Calculated properties

Ba$_{3}$SiO in P6$_{3}$/m by a learned potential, harmonic, at constant volume, without any electrons' part, on a structure that the potential relaxed and DFT didn't -> MLIP harmonic C$_{V}$(298 K) 119.0 J/(mol K)
rock-salt ScS by LDA -> isotropically averaged linear thermal expansion coefficient (TEC) at 300 K 11.41 10⁻⁶/K, heat-capacity-weighted average of the mode Grüneisen parameters at 300 K 1.822, isobaric heat capacity at 300 K 45.80 J/(mol K), entropy at 298.15 K 50.48 J/(mol K)
Bi$_{3}$Sn$_{3}$La$_{10}$ in P-62m by r2SCAN -> energy above the convex hull 3 meV/atom, E$_{coh}$ 4.42 eV atom⁻¹, DOS(E$_{F}$) 0.59 per eV per atom, γ$_{band}$ 22.4 mJ/(mol K²), crystallographic density D$_{x}$ 7.08 g cm⁻³, formation energy per atom including spin-orbit coupling -0.910 eV atom⁻¹
Cs3Cr2Cl9 in P63/mmc by r2SCAN+U+rVV10 -> lattice vibrational entropy at 50 K 87 J/(mol K), lattice vibrational entropy at 100 K 211 J/(mol K), lattice vibrational entropy at 200 K 399 J/(mol K), lattice vibrational entropy at 298 K 526 J/(mol K), lattice vibrational entropy at 600 K 762 J/(mol K), lattice vibrational entropy at 1000 K 938 J/(mol K)
(111) Co$_{6}$Hf$_{2}$B surface in Fm-3m, 12.9 Å film by PBEsol+DMFT -> linear specific heat coefficient γ 48.357 mJ/(mol K²)
SnMgN$_{2}$ in I-42d by PET-OMAD-S (machine-learned potential) -> lowest zone-center optical phonon frequency (negative if imaginary) 159.4 cm^-1, isotropically averaged linear thermal expansion coefficient (TEC) at 300 K 4.543 10⁻⁶/K, heat-capacity-weighted average of the mode Grüneisen parameters at 300 K 0.776, isobaric heat capacity at 300 K 74.36 J/(mol K), entropy at 298.15 K 71.92 J/(mol K)
IrTiGeSi in Cmmm by PBEsol+DMFT -> linear specific heat coefficient γ 7.416 mJ/(mol K²)
AgZr$_{2}$HfN in P4/mmm by r2SCAN -> energy above the convex hull 68 meV/atom, E$_{coh}$ 5.89 eV atom⁻¹, DOS(E$_{F}$) 0.46 per eV per atom, γ$_{band}$ 5.45 mJ/(mol K²), crystallographic density D$_{x}$ 9.12 g cm⁻³, formation energy per atom including spin-orbit coupling -0.810 eV atom⁻¹